formula & space group & method & tuned short-range exact-exchange admixture [%] & spread of the WF selected for tuning [Å²] \\
\hline
Lu$_2$Zr$_5$O$_{13}$ & I$\bar{4}$m2, tetragonal & an optimally tuned hybrid (PBE-based) & 28.1 & 1.16 \\
Sn$_3$SiO$_4$(PO$_4$)$_2$ & P1, triclinic & an optimally tuned hybrid (PBE-based) & 32.8 & 0.87 \\